Simulation summary

[hybrid DFT (HSE06)] α-quartz SiO2 in P3221, Si vacancy (remark: the host may rearrange around v_Si(-2)): transition level (0/2-) above E_v = 4.26 eV, transition level (0/2-) below E_c = 3.52 eV
[r2SCAN with HSE06 band edges] normal spinel Al2MgO4, Li_Mg (remark: further charges may be stable): acceptor level (0/1-) above E_v = 1.87 eV, acceptor level (0/1-) below E_c = 5.30 eV
[r2SCAN with HSE06 band edges] monoclinic LaAs2P3 in P2_1/m, #11, Si_P, crystallographic site 4f, (x, y, z) = (0.38, 0.59, 0.02): acceptor level (0/1-) above E_v = 0.02 eV, acceptor level (0/1-) below E_c = 0.07 eV
[r2SCAN+rVV10 with HSE06 band edges] monoclinic Ba3Si2As4 in C2/c, #15, S_As, Wyckoff position 8f (0.24, 0.43, 0.25): donor level (1+/0) above E_v = 1.31 eV, donor level (1+/0) below E_c = 0.02 eV
[DFT (r2SCAN)] 2H-WS2 in P6_3/mmc, #194, O_S-Vac_S complex: acceptor level (0/1-) above E_v = 0.87 eV
[r2SCAN+rVV10 with HSE06 band edges] monoclinic MgCu2SiTe3S in Cm, #8, Al_Mg: donor level (1+/0) above E_v = 1.38 eV, donor level (1+/0) below E_c = 0.34 eV
[DD-RSH-CAM] 4H-AlN, N_Al, on the 2a site, fractional coordinates 0, 0, 0 (remark: further charges may be stable): double donor level (2+/1+) above E_v = 2.00 eV, double donor level (2+/1+) below E_c = 4.33 eV, donor level (1+/0) above E_v = 2.90 eV, donor level (1+/0) below E_c = 3.43 eV, acceptor level (0/1-) above E_v = 3.34 eV, acceptor level (0/1-) below E_c = 2.99 eV
[hybrid DFT (HSE06)] cubic Cd7HgTe8 in F-43m, #216, F_Te, on the 16e position, fractional coordinates 0.87, 0.87, 0.87: transition level (1+/1-) above E_v = 1.10 eV, transition level (1+/1-) below E_c = 0.18 eV
[DD-RSH-CAM] orthorhombic Sc2KF7 in Cmmm, #65, Mg_Sc (remark: further charges may be stable): acceptor level (0/1-) above E_v = 4.45 eV, acceptor level (0/1-) below E_c = 8.48 eV
[r2SCAN+rVV10 with HSE06 band edges] monoclinic SnHg2Rb2Te4 in C2/m, #12, Sn_Hg (remark: further charges may be stable): transition level (2+/0) above E_v = 0.18 eV, transition level (2+/0) below E_c = 0.57 eV
[hybrid DFT (HSE06)] tetragonal ZnCu2GeTe4 in I-4, #82, Vac_Cu, on the 2a site, fractional coordinates 0, 0, 0: acceptor level (0/1-) above E_v = 0.02 eV, acceptor level (0/1-) below E_c = 0.53 eV
[r2SCAN with HSE06 band edges] BGO (Bi4Ge3O12), N_O: donor level (1+/0) above E_v = 0.82 eV, donor level (1+/0) below E_c = 4.14 eV, acceptor level (0/1-) above E_v = 1.68 eV, acceptor level (0/1-) below E_c = 3.27 eV
[r2SCAN with HSE06 band edges] Mg2NF in I41/amd, N on F's site: acceptor level (0/1-) above E_v = 1.22 eV, acceptor level (0/1-) below E_c = 2.38 eV, double acceptor level (1-/2-) above E_v = 2.12 eV, double acceptor level (1-/2-) below E_c = 1.48 eV
[hybrid DFT (HSE06)] HgBeS2 in Pna21, Al on Be's site: donor level (1+/0) above E_v = 2.56 eV, donor level (1+/0) below E_c = 0.02 eV
[hybrid DFT (HSE06)] rhombohedral ZrBaO3 in R-3c, #167, Vac_O (remark: further charges may be stable): double donor level (2+/1+) above E_v = 3.28 eV, double donor level (2+/1+) below E_c = 1.42 eV, donor level (1+/0) above E_v = 4.23 eV, donor level (1+/0) below E_c = 0.47 eV
[hybrid DFT (HSE06)] tetragonal HfSiO4 in I4_1/amd, #141, B_Si-Ti_Hf complex (remark: the host may rearrange around B_Si–Ti_Hf(+1)): donor level (1+/0) above E_v = 0.74 eV, donor level (1+/0) below E_c = 6.50 eV